DFT results

crystal & symmetry & theory & mean interband ε2 from 800 to 2500 nm \\
\hline
YAuP2 & P4/nmm & r2SCAN meta-GGA & 17 \\
tetragonal MoPt5Zn4 & P4/mmm, no. 123 & r2SCAN meta-GGA & 45 \\
orthorhombic CrCoIr2 & Pmm2, no. 25 & r2SCAN meta-GGA & 53 \\
CrIrPt2 & P4/mmm & r2SCAN meta-GGA & 41 \\
monoclinic Hf3Zr4Co2 & C2/m, no. 12 & r2SCAN meta-GGA & 44 \\
tetragonal Y2Cu4AlGe3 & P-4m2, no. 115 & r2SCAN meta-GGA & 27 \\
tetragonal BaAu4Al8Ge & P4mm, no. 99 & r2SCAN meta-GGA & 38 \\
tetragonal Ti2TaRu & P4/mmm, no. 123 & r2SCAN meta-GGA & 33 \\